Simulation summary

* Ti4NbMoNi2 (space group P4/mmm, no. 123): DFT-HSE06 calculated electronic band gap 0.00 eV
* diopside-type CaMgGe2O6, V_Ge center: r²SCAN with HSE06 band edges (-/2-) level relative to the valence band maximum 3.31 eV, (-/2-) level's depth below the conduction band minimum 1.86 eV, (2-/3-) level relative to the valence band maximum 3.38 eV, (2-/3-) level's depth below the conduction band minimum 1.79 eV, (3-/4-) level relative to the valence band maximum 3.56 eV, (3-/4-) level's depth below the conduction band minimum 1.61 eV
* Cu2CdTiS2Se2 (space group Fmm2): DFT-PBEsol conduction-band effective mass 0.81 mₑ
* In4AlN5 (space group I-4m2), (100) surface, 6.9 Å film: DFT-HSE06 (remark: doubtful: the cells may differ in a second way, such as a distortion that only some of them made, so their differences needn't come from the stated change) E_vac − E_CBM 4.32 eV
* BaSrAg2Te2F2 (space group P4mm), I on Te's site, site 1a at 0 0 0.81, in the growth that favours it most: r²SCAN with HSE06 band edges (remark: further charges may be stable) formation energy at the VBM for charge state -1 4.09 eV
* amorphous Ge40Si8Se52: r²SCAN with HSE06's shift (remark: a learned potential made the glass) RI at 1550 nm 3.194
* BaAu2ZnAl (space group I-4m2): DFT-r2SCAN elastic stiffness constant C11 84.1 GPa, elastic stiffness constant C12 52.4 GPa, elastic stiffness constant C13 50.1 GPa, elastic stiffness constant C33 64.6 GPa, elastic stiffness constant C44 28.4 GPa, elastic stiffness constant C66 5.4 GPa
* MgMo3S4 (space group P-1, no. 2), As_S center, 2i site at (0.29, 0.36, 0.64), under the growth conditions most favorable for the defect: r²SCAN with HSE06 band edges (remark: further charges may be stable) formation energy at the VBM for charge state -1 1.71 eV
* CrB-type VB (space group Cmcm): DFT-r2SCAN unscreened free-electron (Drude) plasma energy 4.12 eV, lowest bare plasma energy over all polarisations 3.49 eV, lowest plasmon frequency 12.04 eV, −Re(ε)/Im(ε) at a wavelength of 633 nm 0.00, solar absorptivity of the opaque material 43 %, daylight transmittance of a 10 nm film 26 %
* RbNbOCl4 (space group C2, no. 5): r²SCAN+rVV10 average Bader charge of Rb 0.87 e, average Bader charge of Nb 2.59 e, average Bader charge of O -1.03 e, average Bader charge of Cl -0.61 e
* (001) Mg2OS surface (space group Pmmn, no. 59), top layer MgS, then O, from the bulk band edges: DFT-r2SCAN valence band maximum below the vacuum level 5.52 eV
* RbScMnCl6 (space group P312, no. 149): DFT-PBEsol bulk modulus B_0 18 GPa
* Mg4Si (space group I4/m, no. 87): DFT-r2SCAN formation energy per atom 0.07 eV/atom
* Ag2CuSi (space group P4/mmm): DFT-r2SCAN volume per atom 15.3 Å3/atom
* SbB15Se16 (space group Cm): r²SCAN+D4 min ω_opt(Γ) 46 cm-1, wavenumber of the highest vibrational mode at the Brillouin zone center with TO–LO splitting 1025 cm-1
* Zr2Zn2C (space group R-3m, no. 166): DFT-r2SCAN distance between the nearest zirconium and carbon atoms 2.30 Å, NN Zn–Zn separation 2.58 Å
* hexagonal V2AlC(0001)/monoclinic LaTaO4(001): r²SCAN+rVV10 shortest distance across the interface 1.95 Å, interface dipole 1.86 eV
* CsGeTaS5 (space group P-1, no. 2), hole carriers: HSE06 + SOC 600 K Seebeck coefficient when doped to 1e+18 carriers per cubic centimeter 702 μV K⁻¹, 600 K Seebeck coefficient when doped to 1e+19 carriers per cubic centimeter 504 μV K⁻¹, 600 K Seebeck coefficient when doped to 1e+20 carriers per cubic centimeter 308 μV K⁻¹, 600 K Seebeck coefficient when doped to 1e+21 carriers per cubic centimeter 132 μV K⁻¹
* Au2In2BiSb (space group P-4m2, no. 115), biaxial ε_∥ = +3%, (001) plane: DFT-r2SCAN (remark: without LO-TO splitting) highest phonon wavenumber at q = 0 (without LO–TO splitting) 129 cm-1
* LaAsTe (space group Pnma): r²SCAN+rVV10 DOS-weighted average of E − E_VBM over occupied As 4p states -2.57 eV, Te 5s orbital occupancy per atom 1.6, DOS-weighted average of E − E_VBM over occupied Te 5s states -10.72 eV, Te 5p orbital occupancy per atom 4.4, DOS-weighted average of E − E_VBM over occupied Te 5p states -2.32 eV
* zinc-blende GaP (space group F-43m), interstitial Ga: r²SCAN with HSE06 band edges zero-phonon transition energy for electron capture by the q = +2 defect 1.72 eV, lattice relaxation energy for electron capture by the +2 charge state 0.09 eV, PL peak position for radiative electron capture by the +2 charge state 1.63 eV, emission linewidth at 300 K for electron capture by the +2 charge state 0.16 eV
* MnFe2Pt (space group I4/mmm): DFT-r2SCAN bulk modulus B_0 160 GPa
* Na3H2At (space group I4/mmm, no. 139), biaxial ε_∥ = +2%, (001) plane: DFT-r2SCAN total (electronic + ionic) dielectric constant 11.1
* MgSrCu2 (space group P63/mmc, no. 194): SG4 volume per atom 22.5 Å3/atom